First-principles data

CoAu6Si (space group P4/mmm); PBE; total magnetic moment: 0.00 μB per formula unit
L12 Fe3Pd (space group Pm-3m); r²SCAN; total magnetic moment: 9.18 μB per formula unit
Na2SiTeO6 (space group R3); r²SCAN; total magnetic moment: 0.00 μB per formula unit
Co6NiIr (space group Fm-3m); r²SCAN; total magnetic moment: 13.08 μB per formula unit
FeCuO (space group P4/nmm); LDA (remark: not the ground state); total magnetic moment: 3.26 μB per formula unit
Sb2Te2S (space group R-3m); HSE06+D3; total magnetic moment: 0.00 μB per formula unit
La8Sn5Sb (space group I-4); r²SCAN; total magnetic moment: 0.00 μB per formula unit
MnBO3 (space group C2/c); r²SCAN; total magnetic moment: 4.0 μB per formula unit
CaIn2P2 (space group P6_3/mmc); r2SCAN+rVV10; total magnetic moment: 0.00 μB per formula unit
CuMnCl3 (space group R-3); r2SCAN+U+rVV10; total magnetic moment: 0.00 μB per formula unit
GdOCl (space group P4/nmm); r²SCAN (remark: other calculations of this phase find no net moment); total magnetic moment: 7.00 μB per formula unit
Si35C37 (space group P3m1); HSE06; total magnetic moment: 0.00 μB per formula unit
FeTiO3 (space group P-1); r2SCAN+U; total magnetic moment: 0.00 μB per formula unit
Cu6SnGe (space group Pmm2); r²SCAN; total magnetic moment: 0.00 μB per formula unit
La2Cu2Al (space group P4/mbm); r²SCAN; total magnetic moment: 0.00 μB per formula unit
VTeF (space group P4_2/mmc); r2SCAN+rVV10; total magnetic moment: 2.00 μB per formula unit